Calculated properties

## natisite-type lithium titanium silicate
r²SCAN results
remark: has imaginary modes; without LO-TO splitting
highest phonon wavenumber at q = 0 (without LO–TO splitting): 1008 cm-1